- calcium oxide (CaO) [No. 194]: DFT-r2SCAN highest phonon frequency 569 cm-1, highest longitudinal phonon frequency at gamma 569 cm-1, mean phonon frequency 301 cm-1, Debye temperature of the mean phonon frequency 578 K, widest phonon gap 0 cm-1, zero point energy 56.1 meV/atom [experiment: CaO (Fm-3m): Debye temperature = 673 K (298 K, from elastic constants, sound velocities); CaO (NaCl type, Fm-3m): zone-centre LO phonon = 587 cm⁻¹ (infrared reflection analysis)]
- Sr3P2S8 [No. 167]: r²SCAN+rVV10 highest phonon frequency 587 cm-1, highest longitudinal phonon frequency at gamma 587 cm-1, mean phonon frequency 235 cm-1, Debye temperature of the mean phonon frequency 451 K, widest phonon gap 121 cm-1, zero point energy 43.7 meV/atom